DFT results

## tetragonal Ca2TaPt3Ge4 (P-4m2)
DFT-r2SCAN results
shear modulus: 31.0 GPa
Young's modulus: 85.5 GPa
Poisson ratio: 0.38
density: 9.90 g/cm³
hydrostatic bulk modulus: 120 GPa